DFT results

tetragonal barium thioaluminate in I422 / revTPSS / volume of the conventional unit cell 356.6 Å³ / number of atoms in the cell 14 / volume per atom 25.47 Å³
In3Ge in I4/mmm / hybrid DFT (HSE06) (remark: doubtful: it relaxed to a cell whose proportions differ from the given one's by over 8%) / volume of the conventional unit cell (8 atoms) 197.3 Å³